{"formula": "CoLa2Ba", "sg": "P-3m1", "xc": "r²SCAN", "conventional cell volume [Å³]": 148.2, "number of atoms in the cell": 4}
{"formula": "Bi3Pb5", "sg": "Cmmm", "xc": "r2SCAN+rVV10", "conventional cell volume [Å³]": 493.9, "number of atoms in the cell": 16}
{"formula": "Sc3PrB4O12", "sg": "R32", "xc": "MACE-MPA-0+D3(BJ) (machine-learned potential)", "conventional cell volume (hexagonal axes, 60 atoms) [Å³]": 668.8}
{"formula": "Pt5Sn", "sg": "Cmmm", "xc": "PBE", "conventional cell volume [Å³]": 196.3, "number of formula units Z": 2}
{"formula": "CuPt3Ca2", "sg": "R-3m", "xc": "HSE06", "conventional cell volume (hexagonal axes) [Å³]": 328.1, "number of formula units Z": 3, "volume per atom [Å³]": 18.23}
{"formula": "GaVF5", "sg": "C2/c", "xc": "r2SCAN+U", "conventional cell volume (Z = 4) [Å³]": 343.6}
{"formula": "SnZnCuLiS4", "sg": "I-4", "xc": "r2SCAN+rVV10", "conventional cell volume (Z = 2) [Å³]": 321.9, "volume per atom [Å³]": 20.12}
{"formula": "MoWTe4", "sg": "P-6m2", "xc": "rev-vdW-DF2", "conventional cell volume [Å³]": 153.9, "number of formula units Z": 1, "volume per atom [Å³]": 25.65}
{"formula": "Cu5CrCl12", "sg": "C2/m", "xc": "r2SCAN+U+rVV10", "conventional cell volume [Å³]": 747.4, "number of formula units Z": 2, "volume per atom [Å³]": 20.76}
{"formula": "ZnY3Mg2", "sg": "P-3m1", "xc": "PBEsol", "conventional cell volume (Z = 1) [Å³]": 148.8}
{"formula": "Ir3NbMg2Sb3", "sg": "Imm2", "xc": "r²SCAN", "conventional cell volume (18 atoms) [Å³]": 362.7}
{"formula": "HfVS4", "sg": "P2/m", "xc": "PBE+D3(BJ)", "conventional cell volume [Å³]": 113.2, "number of atoms in the cell": 6}